Crystal  Space group  Case  Functional  Remark  Substitution energy [eV]
Ag2CdGeS4  Pna21  Cd-site Au, on 1 of 4 sublattice sites  SOGGA  doubtful: it includes the strain energy of another functional's geometry  1.76
Hf2CSb  R-3m  Sb-site Si, on 1 of 7 sublattice sites  r2SCAN+SOC  doubtful: it includes the strain energy of another functional's geometry  0.33
ZrRuNiIn  F-43m  V substituting for Zr, 1 in 8  r²SCAN  -  1.38
indium digermanate  Fd-3m  In-site P, on 1 of 8 sublattice sites  HSE06  doubtful: it includes the strain energy of another functional's geometry  2.08